Calculated properties

ScBiO4 (P2/c) was studied in MACE-MPA-0 (machine-learned potential), where its cell volume equals 159.2 Å³ and its number of formula units Z equals 2. Bi2Se2Te (Pm) was studied in rVV10, where its cell volume (10 atoms) equals 320.8 Å³ and its volume per atom equals 32.08 Å³. RbMnBi (P4/nmm) was studied in r2SCAN+rVV10, where its cell volume V equals 197.2 Å³ and its number of formula units Z equals 2. Within PET-MAD-S 1.6 (machine-learned potential), W2Ru5Ni (Amm2) is found to have a unit cell volume (Z = 2) of 218.4 Å³. Within BEEF-vdW, Ag3TlTiS4 (P-43m) is found to have a unit cell volume of 247.9 Å³, a number of atoms in the cell of 9 and a volume per atom of 27.54 Å³. Within r2SCAN, ScCo2Si2 (Pbcm) is found to have a volume of the conventional unit cell of 254.6 Å³ and a number of atoms in the cell of 20. Within r2SCAN, RhIrAl2 (Fm-3m) is found to have a conventional cell volume (16 atoms) of 213.0 Å³. Within PBEsol, Mg2LaZnHg (Cmcm) is found to have a conventional cell volume (20 atoms) of 470.3 Å³ and a volume per atom of 23.52 Å³.